Simulation summary

According to HSE06, MgMnTi2O6 (R3) has a largest absolute integrated magnetization in any Mn atomic sphere of 4.16 μB. At the HSE06 level, Ruddlesden-Popper Sr4Fe3O10 shows a largest absolute integrated magnetization in any Fe atomic sphere of 3.62 μB. According to HSE06, Li2VCl4 (Cmmm) has a largest absolute integrated magnetization in any V atomic sphere of 2.49 μB. According to HSE06, Cs2V2O5 (C2/m) has a largest absolute integrated magnetization in any V atomic sphere of 0.71 μB. At the HSE06 level, KCaFeBr5 (C2/c) shows a largest absolute integrated magnetization in any Fe atomic sphere of 3.56 μB. According to HSE06, NaTi2Cl6 (C2/m) has a largest absolute integrated magnetization in any Ti atomic sphere of 1.18 μB. According to HSE06, Cs2RbPtO2 (Pnnm) has a largest absolute integrated magnetization in any Pt atomic sphere of 0.43 μB and a largest absolute integrated magnetization in any O atomic sphere of 0.20 μB. According to HSE06, Sr3PdIrO6 (C2/c) has a largest absolute integrated magnetization in any Ir atomic sphere of 0.51 μB.